{"formula": "Y2Ru2In", "sg": "P4/mbm", "xc": "r2SCAN", "density of electronic states at εF [per eV per atom]": 0.57}
{"formula": "Ti4NbAu3", "sg": "P4/mmm, no. 123", "xc": "r2SCAN", "plasma energy ħω_p [eV]": 3.51, "Fermi-surface rms average of vF [×10⁵ m/s]": 3.08, "ρλ [×10⁻¹⁶ Ω m²]": 13.4, "minimum unscreened plasma frequency [eV]": 2.57, "largest principal value of ωp [eV]": 3.89, "resistivity × MFP along the best axis [×10⁻¹⁶ Ω m²]": 11.1}
{"formula": "ordered In0.5GaAl0.5O3", "sg": "C2/c, no. 15", "case": "Ni in an interstitial position", "xc": "r²SCAN, against HSE06's band edges", "donor ionisation energy (EC − ED) [eV]": 0.57, "ionisation energy of the defect's deepest level with respect to the closer band edge [eV]": 1.51}
{"formula": "CuTa2O6", "sg": "P-1, no. 2", "measured": "CuTa2O6 (phase not stated): band gap = 2.4 eV", "xc": "HSE06", "calculated Eg (direct) [eV]": 4.16, "calculated band gap in the presence of spin-orbit coupling [eV]": 3.93}
{"formula": "Ca8Ag2Al", "sg": "C2/m, no. 12", "xc": "r2SCAN", "optical absorption per unit volume of a small spherical particle in water between 400 and 700 nm [μm²/μm³]": 52, "optical absorption per unit volume of a small spherical particle in water between 700 and 1350 nm [μm²/μm³]": 5.2}
{"formula": "Hf3ZnN", "sg": "Cmcm, no. 63", "xc": "phonons alone in PBEsol, at 300 K", "electronic mean free path ℓ at T = 300 K [nm]": 3.4}
{"formula": "PbHgMnCl6", "sg": "P-31c, no. 163", "xc": "r²SCAN+U+rVV10", "hull distance [meV/atom]": 38, "D_calc [g/cm^3]": 4.71, "ΔHf (incl. SOC) [eV per atom]": -1.187}
{"formula": "GeO", "sg": "Cmcm", "case": "no spin", "measured": "GeO (phase not stated): formation enthalpy = -62.6 kcal/mol (298.15 K, brown form)", "xc": "r²SCAN+rVV10", "ΔHf [eV per atom]": -1.05}